{"compound": "rhombohedral Al4 C5 Ta2", "space_group": "R3̄m, rhombohedral", "method": "PBEsol with the coupling to phonons, with spin-orbit coupling", "γ (with SOC) [mJ/(mol K²)]": 5.88}